{"formula": "La₃Ir₂CuIn₃", "sg": "P6̄2m, #189", "xc": "r2SCAN", "density of states at the Fermi level with spin-orbit coupling [per eV per atom]": 0.64}
{"formula": "La2MgRh3Sn4", "sg": "P-4m2", "xc": "r2SCAN", "density of states at the Fermi level with spin-orbit coupling [per eV per atom]": 0.63}
{"formula": "MgAg₂Au", "sg": "P4/mmm, #123", "xc": "r2SCAN", "density of states at the Fermi level with spin-orbit coupling [per eV per atom]": 0.28}
{"formula": "CaPt3As", "sg": "I4mm", "xc": "r2SCAN", "density of states at the Fermi level with spin-orbit coupling [per eV per atom]": 0.55}
{"formula": "La₂GaBi₄", "sg": "P4̄m2, #115", "xc": "r2SCAN+rVV10", "density of states at the Fermi level with spin-orbit coupling [per eV per atom]": 0.32}
{"formula": "Ba₂Zn₂SnSi", "sg": "P6̄m2, #187", "xc": "r2SCAN", "density of states at the Fermi level with spin-orbit coupling [per eV per atom]": 0.21}
{"formula": "Ca₃YPu₂N₆", "sg": "C2/m, #12", "xc": "r2SCAN", "density of states at the Fermi level with spin-orbit coupling [per eV per atom]": 0.39}
{"formula": "Ca₂Y₃Pt₂", "sg": "C2/m, #12", "xc": "r2SCAN", "density of states at the Fermi level with spin-orbit coupling [per eV per atom]": 0.60, "E_coh with spin-orbit coupling [eV/atom]": 4.59}
{"formula": "SrAuBi", "sg": "P6̄m2, #187", "xc": "r2SCAN+rVV10", "density of states at the Fermi level with spin-orbit coupling [per eV per atom]": 0.21}
{"formula": "IrO(PO₄)", "sg": "C2/c, #15", "xc": "r2SCAN", "density of states at the Fermi level with spin-orbit coupling [per eV per atom]": 0.25, "E_coh with spin-orbit coupling [eV/atom]": 4.94}
{"formula": "Ba₃Ir₂Sn₄", "sg": "C2/m, #12", "xc": "r2SCAN", "density of states at the Fermi level with spin-orbit coupling [per eV per atom]": 0.53}
{"formula": "RbPdTe", "sg": "C2/m, #12", "xc": "r2SCAN+rVV10", "density of states at the Fermi level with spin-orbit coupling [per eV per atom]": 0.33}
{"formula": "kappa-Hf₉Mo₄P", "xc": "r2SCAN", "density of states at the Fermi level with spin-orbit coupling [per eV per atom]": 0.58}
{"formula": "YAu5Al2", "sg": "Immm", "xc": "r2SCAN", "density of states at the Fermi level with spin-orbit coupling [per eV per atom]": 0.32}
{"formula": "Hf₂AuC", "sg": "R3̄m, #166", "xc": "r2SCAN", "density of states at the Fermi level with spin-orbit coupling [per eV per atom]": 0.44}
{"formula": "Y₆Sn₂AsTe₃", "sg": "C2/m, #12", "xc": "r2SCAN+rVV10", "density of states at the Fermi level with spin-orbit coupling [per eV per atom]": 0.22}
{"formula": "V₆InSb", "sg": "Pm3̄, #200", "xc": "r2SCAN", "density of states at the Fermi level with spin-orbit coupling [per eV per atom]": 0.17}
{"formula": "Bi2Ta3S6", "sg": "P63/mcm", "xc": "r2SCAN", "density of states at the Fermi level with spin-orbit coupling [per eV per atom]": 0.32}
{"formula": "W₅Mo₁₁", "sg": "Pm, #6", "xc": "r2SCAN", "density of states at the Fermi level with spin-orbit coupling [per eV per atom]": 0.52}
{"formula": "Y₂Zr₃Ir₂", "sg": "C2/m, #12", "xc": "r2SCAN", "density of states at the Fermi level with spin-orbit coupling [per eV per atom]": 0.95, "E_coh with spin-orbit coupling [eV/atom]": 6.01}
{"formula": "Mg12Ga6Sn", "sg": "R-3", "xc": "r2SCAN", "density of states at the Fermi level with spin-orbit coupling [per eV per atom]": 0.35}
{"formula": "YRh₄Sn₃", "sg": "R3̄m, #166", "xc": "r2SCAN", "density of states at the Fermi level with spin-orbit coupling [per eV per atom]": 0.43}
{"formula": "Ta₂S", "sg": "Pbcm, #57", "xc": "r2SCAN", "density of states at the Fermi level with spin-orbit coupling [per eV per atom]": 0.35, "E_coh with spin-orbit coupling [eV/atom]": 6.70}
{"formula": "NiAgAu", "sg": "P4/nmm, #129", "xc": "r2SCAN", "density of states at the Fermi level with spin-orbit coupling [per eV per atom]": 0.59}